Computed values

## AgPdIrF6 (P42nm)
DFT-r2SCAN results
density ρ: 6.65 g/cm^3

## Al3NbO7 (Pnma)
DFT-HSE06 results
density ρ: 3.365 g/cm^3
average nearest-neighbor distance: 1.742 Å
unit-cell parameter a: 7.448 Å
lattice parameter b: 9.684 Å
lattice parameter c: 7.823 Å
average first-shell bond length around the Al site: 2.269 Å

## rhombohedral Lu3AlO6 (R-3, no. 148)
DFT-r2SCAN results
density ρ: 8.71 g/cm^3
signed distance to the hull of all other phases (positive above): 33 meV atom⁻¹
E_coh: 7.07 eV/atom

## orthorhombic Rb2PtS2 (Immm, no. 71)
r²SCAN+rVV10 results
density ρ: 5.53 g/cm^3
signed distance to the hull of all other phases (positive above): -117 meV atom⁻¹
E_coh: 3.87 eV/atom

## Be2TeSe (Pna21)
r²SCAN+rVV10 results
density ρ: 4.75 g/cm^3
signed distance to the hull of all other phases (positive above): 32 meV atom⁻¹
E_coh: 3.92 eV/atom

## NaLiCuPS4 (I-4)
DFT-HSE06 results
density ρ: 2.643 g/cm^3
average nearest-neighbor distance: 2.234 Å
unit-cell parameter a: 5.999 Å
lattice parameter c: 8.825 Å
average nearest-neighbor distance around Na (CN = 4): 2.818 Å
average nearest-neighbor distance around Li (CN = 4): 2.461 Å

## HfTaS3Te (P3m1)
r²SCAN+rVV10 results
density ρ: 7.125 g/cm^3
average nearest-neighbor distance: 2.559 Å
unit-cell parameter a: 3.562 Å
lattice parameter c: 12.37 Å
mean bond length between the Ta site and its 6 nearest neighbours: 2.508 Å

## TmAl2Ge2 (P-3m1)
DFT-r2SCAN results
density ρ: 6.07 g/cm^3
signed distance to the hull of all other phases (positive above): -6 meV atom⁻¹
DOS(EF): 0.27 per eV per atom

## trigonal MnCo4Ir2B5 (P-3m1, no. 164)
DFT-r2SCAN results
density ρ: 10.48 g/cm^3
signed distance to the hull of all other phases (positive above): 229 meV atom⁻¹
E_coh: 5.70 eV/atom
DOS(EF): 0.37 per eV per atom

## Ga13Ge25Sb32Se30 glass (at.%)
r²SCAN+rVV10 results
remark: a learned potential made the glass
density ρ: 5.40 g/cm^3

## cubic SrGaH5 (F-43m, no. 216)
DFT-HSE06 results
density ρ: 3.551 g/cm^3
average nearest-neighbor distance: 1.931 Å
unit-cell parameter a: 6.722 Å
mean bond length between the Sr site and its 16 nearest neighbours: 2.803 Å

## As21Sb32Te47 glass (at.%)
r²SCAN+rVV10 results
remark: a learned potential made the glass
density ρ: 5.81 g/cm^3

## (In2O3)0.258(SnO2)0.491(ZrO2)0.252 glass
r²SCAN+rVV10 results
remark: a learned potential made the glass
density ρ: 6.463 g/cm^3
Young's modulus of elasticity: 121.741 GPa
mean number of nearest neighbours around a cation: 5.995
average distance between bonded atoms: 2.123 Å
ΔEf: -2.169 eV/atom

## tetragonal LiKMoSe4 (I-4, no. 82)
DFT-r2SCAN results
density ρ: 2.883 g/cm^3
average nearest-neighbor distance: 2.489 Å
unit-cell parameter a: 7.151 Å
lattice parameter c: 10.31 Å
mean bond length between the K site and its 4 nearest neighbours: 3.283 Å

## V4Mo3Ru (P4/mmm)
DFT-r2SCAN results
density ρ: 8.712 g/cm^3
average nearest-neighbor distance: 2.635 Å
unit-cell parameter a: 3.040 Å
lattice parameter c: 12.22 Å
mean bond length between the Ru site and its 14 nearest neighbours: 2.804 Å

## orthorhombic CaZn5Ga2 (Immm, no. 71)
DFT-r2SCAN results
density ρ: 6.05 g/cm^3